Calculated properties

## cubic PdS2
revTPSS results
unit cell volume: 205.9 Å³
number of formula units Z: 4
volume per atom: 17.16 Å³

## trigonal GeSb4Te7
LDA results
unit cell volume: 353.5 Å³
number of atoms in the cell: 12

## tetragonal KNpO6Ra2 (space group I4/m)
r2SCAN results
volume of the unit cell (Z = 2): 364.4 Å³
volume per atom: 18.22 Å³

## Te-I
PBE+D3(BJ) results
volume of the unit cell (3 atoms): 96.22 Å³

## rhombohedral Lu4O9Ra3 (space group R-3)
r2SCAN results
cell volume V (hexagonal axes): 796.3 Å³
number of formula units Z: 3
volume per atom: 16.59 Å³

## AgCuAuSn (space group F-43m)
PBEsol results
volume of the unit cell: 273.7 Å³
number of atoms in the cell: 16

## La2NbSiN5 (space group Ima2)
r2SCAN results
unit cell volume: 484.2 Å³
number of formula units Z: 4

## orthorhombic Ba3Se7Th (space group Imm2)
HSE06+D3 results
cell volume (Z = 2): 663.3 Å³

## anhydrite (CaSO4) (space group Cmcm)
SevenNet-l3i5 (machine-learned potential) results
volume of the conventional unit cell (24 atoms): 317.3 Å³
volume per atom: 13.22 Å³

## 2H-S2Sn (space group P-3m1)
PBE+D3 results
unit cell volume (3 atoms): 69.87 Å³

## tetragonal Au8Li (space group I4/mmm)
HSE06 results
volume of the unit cell: 307.5 Å³
number of atoms in the cell: 18

## cubic perovskite CsCaBr3 (space group Pm-3m)
PBE results
unit cell volume (5 atoms): 191.6 Å³
volume per atom: 38.32 Å³

## hexagonal AsGa (space group P63/mmc)
r2SCAN results
unit-cell volume: 76.45 Å³
number of formula units Z: 2

## Cu3Mn(SeO3)4 (space group P-1)
r²SCAN+U results
volume of the unit cell: 236.6 Å³
number of atoms in the cell: 20

## monoclinic BGaN4Y2 (space group Pm)
PBEsol results
unit cell volume: 93.72 Å³
number of atoms in the cell: 8

## rutile VO2 (space group P42/mnm)
PET-OMat-S (machine-learned potential) results
remark: doubtful: it relaxed to a cell whose proportions differ from the given one's by over 8%
volume of the unit cell: 61.82 Å³
number of formula units Z: 2

## tetragonal BiIn (space group P4/nmm)
PBEsol results
remark: doubtful: it relaxed to a cell whose proportions differ from the given one's by over 8%
cell volume (4 atoms): 117.2 Å³
volume per atom: 29.29 Å³

## KBaAs (space group P63/mmc)
r²SCAN+rVV10 results
unit cell volume: 196.5 Å³
number of atoms in the cell: 6

## tetragonal GeP2Pd7 (space group I4/mmm)
r2SCAN results
unit cell volume: 301.0 Å³
number of atoms in the cell: 20

## trigonal NiPtSn2 (space group P-3m1)
PET-OMat-S (machine-learned potential) results
conventional cell volume: 76.49 Å³
number of atoms in the cell: 4

## hexagonal CsN15Si6Ta6 (space group P-62m)
r2SCAN results
unit cell volume (Z = 1): 352.0 Å³

## orthorhombic Ir2PdV (space group Ama2)
r2SCAN results
volume of the conventional unit cell: 222.6 Å³
number of atoms in the cell: 16

## cubic Co4TiZr (space group F-43m)
PBEsol results
volume of the unit cell: 298.5 Å³
number of formula units Z: 4
volume per atom: 12.44 Å³

## cubic Rh3Tl (space group Pm-3m)
r2SCAN results
unit cell volume (Z = 1): 62.16 Å³